{"compound": "YSc2HfP4", "space_group": "No. 10", "method": "r2SCAN meta-GGA", "lightness in the CIE L*a*b* color space": 68, "a* (CIELAB colour)": -3, "CIELAB yellow-blue coordinate b*": -2, "C*ab": 4}
{"compound": "ordered Ga0.6Al0.4", "space_group": "No. 2", "method": "r2SCAN meta-GGA", "lightness in the CIE L*a*b* color space": 97, "a* (CIELAB colour)": 0.00, "CIELAB yellow-blue coordinate b*": 0.00, "C*ab": 0.00}
{"compound": "ordered Ba0.5Sr0.5Zn5", "space_group": "No. 47", "method": "r2SCAN meta-GGA", "lightness in the CIE L*a*b* color space": 85, "a* (CIELAB colour)": -1, "CIELAB yellow-blue coordinate b*": -3, "C*ab": 3}
{"compound": "Y2Ni2Sn", "space_group": "No. 127", "method": "r2SCAN meta-GGA", "lightness in the CIE L*a*b* color space": 78, "a* (CIELAB colour)": 4, "CIELAB yellow-blue coordinate b*": 0.00, "C*ab": 4}
{"compound": "BaAg3Au2", "space_group": "No. 191", "method": "r2SCAN meta-GGA", "lightness in the CIE L*a*b* color space": 84, "a* (CIELAB colour)": -1, "CIELAB yellow-blue coordinate b*": 7, "C*ab": 7}
{"compound": "CaPtInGa", "space_group": "No. 36", "method": "r2SCAN meta-GGA", "lightness in the CIE L*a*b* color space": 77, "a* (CIELAB colour)": 5, "CIELAB yellow-blue coordinate b*": 0.00, "C*ab": 5}
{"compound": "BaLaCu2Si2", "space_group": "No. 164", "method": "r2SCAN meta-GGA", "lightness in the CIE L*a*b* color space": 68, "a* (CIELAB colour)": 16, "CIELAB yellow-blue coordinate b*": 10, "C*ab": 19}
{"compound": "La2Ni3ZnGa4", "space_group": "No. 115", "method": "r2SCAN meta-GGA", "lightness in the CIE L*a*b* color space": 78, "a* (CIELAB colour)": 5, "CIELAB yellow-blue coordinate b*": 6, "C*ab": 8}
{"compound": "Nb2Se2S", "space_group": "No. 11", "method": "r2SCAN meta-GGA", "lightness in the CIE L*a*b* color space": 68, "a* (CIELAB colour)": 2, "CIELAB yellow-blue coordinate b*": 1, "C*ab": 2}
{"compound": "La2Pd2GeSb", "space_group": "No. 187", "method": "r2SCAN meta-GGA", "lightness in the CIE L*a*b* color space": 66, "a* (CIELAB colour)": 9, "CIELAB yellow-blue coordinate b*": -2, "C*ab": 9}
{"compound": "Sc4Ni2InGe4", "space_group": "No. 12", "method": "r2SCAN meta-GGA", "lightness in the CIE L*a*b* color space": 75, "a* (CIELAB colour)": 1, "CIELAB yellow-blue coordinate b*": 2, "C*ab": 3}
{"compound": "Hf2AgAu", "space_group": "No. 99", "method": "r2SCAN meta-GGA", "lightness in the CIE L*a*b* color space": 77, "a* (CIELAB colour)": 0.00, "CIELAB yellow-blue coordinate b*": -6, "C*ab": 6}
{"compound": "SrLaPt2Ge4", "space_group": "No. 38", "method": "r2SCAN meta-GGA", "lightness in the CIE L*a*b* color space": 73, "a* (CIELAB colour)": 1, "CIELAB yellow-blue coordinate b*": 0.00, "C*ab": 1}
{"compound": "Sr3Ir2In3", "space_group": "No. 63", "method": "r2SCAN meta-GGA", "lightness in the CIE L*a*b* color space": 77, "a* (CIELAB colour)": -3, "CIELAB yellow-blue coordinate b*": 2, "C*ab": 4}
{"compound": "Y2NbRu3", "space_group": "No. 65", "method": "r2SCAN meta-GGA", "lightness in the CIE L*a*b* color space": 77, "a* (CIELAB colour)": 0.00, "CIELAB yellow-blue coordinate b*": 1, "C*ab": 1}
{"compound": "Zr4PdCu3", "space_group": "Cm", "method": "r2SCAN meta-GGA", "lightness in the CIE L*a*b* color space": 79, "a* (CIELAB colour)": 3, "CIELAB yellow-blue coordinate b*": 11, "C*ab": 11}
{"compound": "MgMnGe", "space_group": "No. 129", "method": "r2SCAN meta-GGA", "lightness in the CIE L*a*b* color space": 76, "a* (CIELAB colour)": -4, "CIELAB yellow-blue coordinate b*": 2, "C*ab": 5}
{"compound": "Cs3Cd4F12", "space_group": "Im-3m", "method": "r2SCAN meta-GGA", "lightness in the CIE L*a*b* color space": 13, "a* (CIELAB colour)": -3, "CIELAB yellow-blue coordinate b*": -10, "C*ab": 10}
{"compound": "ordered Hf0.5Zr0.5Rh2Zn", "space_group": "No. 123", "method": "r2SCAN meta-GGA", "lightness in the CIE L*a*b* color space": 70, "a* (CIELAB colour)": 20, "CIELAB yellow-blue coordinate b*": -6, "C*ab": 20}
{"compound": "Hf2TiCu4Si4", "space_group": "No. 71", "method": "r2SCAN meta-GGA", "lightness in the CIE L*a*b* color space": 76, "a* (CIELAB colour)": 1, "CIELAB yellow-blue coordinate b*": 0.00, "C*ab": 1}
{"compound": "Sr5In5Sn", "space_group": "No. 187", "method": "r2SCAN meta-GGA", "lightness in the CIE L*a*b* color space": 81, "a* (CIELAB colour)": -3, "CIELAB yellow-blue coordinate b*": 4, "C*ab": 5}
{"compound": "Ca2MgZn4Ge3", "space_group": "P-4m2", "method": "r2SCAN meta-GGA", "lightness in the CIE L*a*b* color space": 77, "a* (CIELAB colour)": 0.00, "CIELAB yellow-blue coordinate b*": -1, "C*ab": 1}
{"compound": "Mg8AgSn2", "space_group": "No. 12", "method": "r2SCAN meta-GGA", "lightness in the CIE L*a*b* color space": 88, "a* (CIELAB colour)": 0.00, "CIELAB yellow-blue coordinate b*": -2, "C*ab": 2}
{"compound": "Zr4C2Te", "space_group": "R-3m", "method": "r2SCAN meta-GGA", "lightness in the CIE L*a*b* color space": 68, "a* (CIELAB colour)": 6, "CIELAB yellow-blue coordinate b*": 6, "C*ab": 8}